[PBE+D3(BJ)] BiSbTe3 (R3m): cell volume (hexagonal axes, Z = 3) = 484.9 Å³, volume per atom = 32.33 Å³
[DFT (PBEsol)] tetragonal Mg₅S₃Te₂ (I4̄m2): volume of the conventional unit cell = 527.1 Å³, number of formula units Z = 2, volume per atom = 26.35 Å³